Simulation summary

Crystal; Space group; System; Method; Remark; Result; measured
Mg2ZnSi2; P-1; -; r2SCAN; -; "shear modulus G 24.5 GPa; Young modulus 65.6 GPa; Poisson's coefficient ν 0.34; ρ 3.17 g/cc; bulk modulus 63.9 GPa; universal anisotropy index A^U 6.8"; -
B2 common salt; Pm-3m; -; r2SCAN; -; "electron effective mass mn* (density of states) 0.38 m₀; effective density of states in the conduction band at 300 K 6e+18 per cm³; E_CB2 − E_CB1 4.16 eV; effective hole mass 1.3 m₀; valence band DOS mass 4.5 m₀; Nv at 300 K 2.4e+20 per cm³"; -
strontium copper tetrasilicate; P4/ncc; -; r2SCAN+U; -; enthalpy of formation -2.9 eV per atom; -
In2Al; C2/c; -; r2SCAN; -; "⟨V_Bader⟩(In) 25.9 Å^3; ⟨V_Bader⟩(Al) 18.2 Å^3"; -
zircon-type praseodymium chromate(V); -; -; r2SCAN+U; 4f levels left out; "hull distance 1 meV/atom; ρ 4.86 g/cc; non-4f contribution to the total magnetic moment 0.00 μB per formula unit"; -
SrMg3Al; P21/m; -; r2SCAN; -; elastic constant C46 -1.4 GPa; -
YIrH5; Immm; -; r2SCAN; -; "zz component of the Y electric-field-gradient tensor in its principal axis system 7.92 ×10²¹ V/m²; quadrupole asymmetry parameter for yttrium 0.87"; -
Ca2Ir5InB2; P4/mbm; -; r2SCAN; -; density of states at the Fermi level 0.25 per eV per atom; -
Hg2Ag3; C2/m; -; LDA; -; density of states within about 0.2 eV of the Fermi energy 0.246 states/eV per atom; -
betaII-lithium iron orthosilicate(110); -; top layer Fe, then O, from the bulk band edges; HSE06; -; surface EA 1.0 eV; -
Ba4Hf3S10; I4/mmm; -; r2SCAN + SOC; The undoped crystal's own electrons and holes change the coefficient by 10 μV/K or more up to 10¹⁹ per cm³ at 900 K, and the second set's often at heavier doping and lower temperature too. Those values hang on the gap, and on giving electrons and holes the same relaxation time. r2SCAN usually makes a gap too narrow. HSE06 gives these bands a gap of 1.43 eV; "σaa/τ at zero doping and T = 600 K 0.0017 ×10¹⁸ per Ω m s; σaa/τ at zero doping and T = 900 K 0.065 ×10¹⁸ per Ω m s"; -
K2TeOF4; Cmcm; -; r2SCAN+rVV10; -; net spin moment 0.0 Bohr magnetons per atom; -
Mg2SnS4; Pnma; -; r2SCAN; -; "hull distance 10 meV/atom; cohesive energy per atom 3.80 eV per atom; ρ 3.21 g/cc; formation energy with SOC -1.157 eV per atom"; density 3.237 g/cm³ (orthorhombic, single crystal, calculated from X-ray cell)
BaTixSn1−xO3 (x = 0.476); Pm-3m; randomly substituted solid solution; r2SCAN; -; "mixing enthalpy -2.7 meV/atom; interaction parameter Ω -0.054 eV per shared site; ρ 6.64 g/cc; relative excess volume V^E/V_Vegard 0.5 %"; -
BaAg2GeS4; I-42m; electrons; r2SCAN + SOC; -; "S (300 K, doping 1e+18 cm⁻³) -311 μV K⁻¹; S (300 K, doping 1e+19 cm⁻³) -134 μV K⁻¹; S (300 K, doping 1e+20 cm⁻³) -36 μV K⁻¹"; -
MnIr2; Cm; -; r2SCAN; -; cell volume per atom 14 Å3/atom; -
ordered TiS0.5Se0.5Te; P3m1; -3.6% biaxial strain in the (0001) plane; r2SCAN+rVV10; -; cell volume per atom 23 Å3/atom; -
HgS1−xTex (x = 0.5); P3221; randomly substituted solid solution; HSE06; -; "theoretical electronic band gap Eg with SOC included 1.47 eV; theoretical direct gap Eg^dir 1.65 eV; theoretical bandgap bowing coefficient b 0.50 eV"; -
Ca5Bi3O; I4/mcm; -; r2SCAN+rVV10; -; enthalpy of formation -1.6 eV per atom; -
K2TlAsCl6; R3; -; HSE06; -; "length of lattice vector a 7.579 Å; ρ 2.939 g/cc; mean nearest-neighbor separation 2.696 Å"; -
non-crystalline Sn0.35In0.26Ga0.24Si0.15O1.75; -; -; r2SCAN+rVV10; a learned potential made the glass; "Cahill-Watson-Pohl minimum thermal conductivity at T = 300 K 0.97 W/(m K); Cahill-Pohl lower limit to the thermal conductivity at high T 1.1 W/(m K); longitudinal acoustic (LA) sound velocity vLA 5.27 km s⁻¹; shear wave speed 2.74 km s⁻¹"; -
MnGa2Te3S; P1; -; r2SCAN+rVV10 and PBEsol+U; -; "frequency ω of the strongest infrared-active mode 314 cm-1; maximum IR mode intensity 414 km/mol; total IR intensity 1545 km/mol; maximum polar-mode LO frequency ωLO 333 cm-1"; -
Rb2KCdF6; P-1; -; HSE06; -; theoretical direct gap Eg^dir 0.63 eV; -
wurtzite beryllium monoxide; -; substitutional fluorine on the oxygen site neighboring substitutional fluorine on the oxygen site; HSE06; F_O–F_O(-3) may not be converged; total magnetization for charge state q = -3 1 μB; -
Rb4CaU3S12; Im-3m; -; r2SCAN+rVV10; -; "mean atoms-in-molecules (AIM) charge on Rb 0.85 e; mean atoms-in-molecules (AIM) charge on Ca 1.51 e; mean atoms-in-molecules (AIM) charge on U 2.17 e; mean atoms-in-molecules (AIM) charge on S -0.95 e"; -
Ca2CdSe2F2; P-4m2; -; PBEsol; doubtful: two programs disagree under PBEsol; birefringence Δn (ne − no) -0.218; -
Sc4Ta2In3C3; C2/c; -; r2SCAN; -; "zz component of the Ta electric-field-gradient tensor in its principal axis system 15.4 ×10²¹ V/m²; quadrupole asymmetry parameter for tantalum 0.34; Ta quadrupolar coupling constant CQ (absolute value) 1180 MHz; Ta NQR frequency ν_NQR (highest line) 250 MHz"; -
ordered CaAuSb0.75As0.25; Imm2; -; r2SCAN; -; enthalpy of formation -0.9 eV per atom; -
C8H8ClN3S; P-1; -; HSE06; -; theoretical band gap Eg 3.4 eV; -
TlCuPuS3; Cmcm; -; r2SCAN; -; "hull distance 0.0 meV/atom; cohesive energy per atom 4.21 eV per atom; ρ 7.05 g/cc; formation energy with SOC -1.174 eV per atom"; -
Rb5InPb8; R-3m; -; r2SCAN + SOC; The undoped crystal's own electrons and holes change the coefficient by 10 μV/K or more up to 10¹⁹ per cm³ at 600 K and up to 10²⁰ at 900 K, and the second set's often at heavier doping and lower temperature too. Those values hang on the gap, and on giving electrons and holes the same relaxation time. r2SCAN usually makes a gap too narrow. HSE06 gives these bands a gap of 0.50 eV; "intrinsic Seebeck coefficient at 300 K -135 μV K⁻¹; intrinsic Seebeck coefficient at 600 K -26 μV K⁻¹"; -
Fe2CoPd3Ni2; R3m; -; PBEsol; -; net spin moment 1.2 Bohr magnetons per atom; -